{"formula": "CaIr2B2", "sg": "#70", "case": "hole transport", "xc": "HSE06 + spin-orbit coupling", "Seebeck coefficient at 600 K (doping 1e+18 per cm³) [μV/K]": 13, "Seebeck coefficient at 600 K (doping 1e+19 per cm³) [μV/K]": 13, "Seebeck coefficient at 600 K (doping 1e+20 per cm³) [μV/K]": 14, "Seebeck coefficient at 600 K (doping 1e+21 per cm³) [μV/K]": 26}
{"formula": "Ti0.75Zr0.25", "sg": "#194", "case": "randomly mixed alloy", "xc": "DFT-r2SCAN", "mixing energy [meV/atom]": 41.8, "interaction parameter [eV per shared site]": 0.223, "density [g/cm³]": 5.17, "volume above Vegard's law [%]": 0.6}
{"formula": "Sr6GaN5", "sg": "P63/mcm", "case": "holes", "xc": "r²SCAN + spin-orbit coupling", "remark": "The undoped crystal's own electrons and holes change the coefficient by 10 μV/K or more up to 10¹⁹ per cm³ at 600 K and up to 10²⁰ at 900 K, and the second set's often at heavier doping and lower temperature too. Those values, of which some even have their sign reversed, hang on the gap, and on giving electrons and holes the same relaxation time. r2SCAN usually makes a gap too narrow. HSE06 gives these bands a gap of 1.17 eV", "Seebeck coefficient at 300 K (doping 1e+18 per cm³) [μV/K]": 603, "Seebeck coefficient at 300 K (doping 1e+19 per cm³) [μV/K]": 405, "Seebeck coefficient at 300 K (doping 1e+20 per cm³) [μV/K]": 215, "Seebeck coefficient at 300 K (doping 1e+21 per cm³) [μV/K]": 73}
{"formula": "Mg2Pt2Al", "sg": "#71", "xc": "DFT-r2SCAN", "electrons per atom (filled shells, Pt 5d)": 9.3, "band centre from the Fermi level (filled shells, Pt 5d) [eV]": -3.85, "electrons per atom (filled shells, Al 3p)": 2.6, "band centre from the Fermi level (filled shells, Al 3p) [eV]": -3.90}
{"formula": "Rb2CeNp2S6", "sg": "#12", "xc": "r²SCAN+rVV10", "calculated band gap [eV]": 0.22}
{"formula": "BaAu2", "sg": "P6/mmm", "xc": "HSE06 + spin-orbit coupling", "undoped Seebeck coefficient (300 K) [μV/K]": -6, "undoped Seebeck coefficient (600 K) [μV/K]": -12, "undoped Seebeck coefficient (900 K) [μV/K]": -16}
{"formula": "Ba4LaZr3O12", "sg": "#229", "xc": "DFT-r2SCAN", "interband ε2 (0.5 eV)": 2.7, "interband ε2 (0.75 eV)": 0.60, "interband ε2 (1 eV)": 0.38, "interband ε2 (1.25 eV)": 0.20, "interband ε2 (1.5 eV)": 0.14, "interband ε2 (2 eV)": 0.07}
{"formula": "Ca3TeSe2", "sg": "#164", "xc": "r²SCAN+rVV10", "electrons per atom (filled shells, Te 5s)": 1.8, "band centre from the valence band top (filled shells, Te 5s) [eV]": -10.05, "electrons per atom (filled shells, Te 5p)": 5.4, "band centre from the valence band top (filled shells, Te 5p) [eV]": -1.58, "electrons per atom (filled shells, Se 4p)": 5.4, "band centre from the valence band top (filled shells, Se 4p) [eV]": -2.19}
{"formula": "V6MnFe", "sg": "#123", "xc": "DFT-r2SCAN", "nearest neighbours (V–Mn) [Å]": 2.54, "nearest neighbours (V–V) [Å]": 2.54, "nearest neighbours (V–Fe) [Å]": 2.55}
{"formula": "Y3MnAl3SiGe", "sg": "#174", "case": "in the ferromagnetic phase", "xc": "DFT-r2SCAN", "remark": "doubtful: it includes the strain energy of another functional's geometry", "formation energy [eV per atom]": -0.69}
{"formula": "AgInBr5", "sg": "#15", "xc": "r²SCAN+rVV10", "states at the Fermi level per eV per atom of its element (Ag 4d)": 0.22, "states at the Fermi level per eV per atom of its element (In 5s)": 0.001, "states at the Fermi level per eV per atom of its element (In 5p)": 0.003, "states at the Fermi level per eV per atom of its element (Br 4p)": 0.14}
{"formula": "PbAcO2Br", "sg": "#107", "xc": "r²SCAN+rVV10", "nearest neighbours (Pb–O) [Å]": 2.39, "nearest neighbours (Ac–O) [Å]": 2.42, "nearest neighbours (Ac–Br) [Å]": 3.45}